Simulation summary

At the r2SCAN level, KRh2B2 in No. 70 shows a total spin moment of 0.00 μB/formula unit.

According to r²SCAN+U, SrPb3Cu8O8 in No. 2 has a total spin moment per formula unit of 0.00 μB.